First-principles data

crystal  symmetry  method  result
ZrNiRhPd  Pmmm  r²SCAN  absolute value of the nuclear quadrupole coupling constant of palladium 108 MHz; maximum palladium nuclear quadrupole resonance (NQR) frequency 29.9 MHz
tetragonal CaPd4Bi2  P42/mnm, #136  r²SCAN  absolute value of the nuclear quadrupole coupling constant of palladium 41.4 MHz; maximum palladium nuclear quadrupole resonance (NQR) frequency 12.4 MHz; EFG tensor eigenvalue Vzz for Bi 30.3 ×10²¹ V/m²; electric field gradient asymmetry η at the bismuth nucleus 0.65; absolute value of the nuclear quadrupole coupling constant of bismuth 309 MHz; maximum bismuth nuclear quadrupole resonance (NQR) frequency 49.8 MHz
monoclinic Na2TcBr6  P21/c, #14  r2SCAN+rVV10  absolute value of the nuclear quadrupole coupling constant of technetium 2.47 MHz; maximum technetium nuclear quadrupole resonance (NQR) frequency 0.405 MHz
orthorhombic Rb2MnS2  Ibam, #72  r2SCAN+rVV10  absolute value of the nuclear quadrupole coupling constant of manganese 15.7 MHz; maximum manganese nuclear quadrupole resonance (NQR) frequency 4.71 MHz; EFG tensor eigenvalue Vzz for S -2.58 ×10²¹ V/m²; electric field gradient asymmetry η at the sulfur nucleus 0.20; absolute value of the nuclear quadrupole coupling constant of sulfur 4.33 MHz; maximum sulfur nuclear quadrupole resonance (NQR) frequency 2.18 MHz